GdAg2 in I4/mmm by r2SCAN0 → unit cell volume (Z = 2) 131.5 Å³, volume per atom 21.91 Å³
CuNiGe3O8 in Cm by PET-OMat-S (machine-learned potential) → conventional cell volume (26 atoms) 278.5 Å³, volume per atom 10.71 Å³